Calculated properties

Al/6H-SiC (000-1) interface | r2SCAN | interface energy per unit area: 1.51 J/m2